Computed values

Formula  Space group  Functional  Result
Mg2Ti2N  P-3m1  r2SCAN meta-GGA  cell volume V (Z = 1) 79.80 Å³; volume per atom 15.96 Å³
LaCoGeN  #129  N12  unit cell volume (8 atoms) 123.2 Å³; volume per atom 15.40 Å³
InGaAs2  #156  DFT (PBE)  cell volume 106.8 Å³; number of formula units Z 1; volume per atom 26.71 Å³
LuInOS  Cmme  r2SCAN meta-GGA  cell volume (16 atoms) 306.9 Å³
bismuth(III) phosphate (BiPO4)  #141  MACE-MPA-0 (machine-learned potential)  unit cell volume (Z = 4) 322.5 Å³
CuIn2GeO6  P-6m2  CHGNet 0.3.0 (machine-learned potential)  unit-cell volume (10 atoms) 120.9 Å³
Fe4Co2PtNi  C2/m  DFT (PBE)  unit cell volume (16 atoms) 192.8 Å³; volume per atom 12.05 Å³
PbSiGe2  #115  DFT (PBE)  unit cell volume 108.2 Å³; number of atoms in the cell 4